According to r2SCAN+U, Ba2CeNbO6 (I4/m) has a net magnetic moment μ of 0.10 μB/atom.

According to r2SCANh, monoclinic Ca₄MgAl₁₀C₁₀ (C2/m, monoclinic) has a net magnetic moment μ of 0.00 μB/atom.

According to r2SCAN+U, monoclinic Ca₂Cr₂O₇ (C2/m, monoclinic) has a net magnetic moment μ of 0.00 μB/atom.

At the r²SCAN level, Nb2AuZn (P21/m) shows a net magnetic moment μ of 0.00 μB/atom.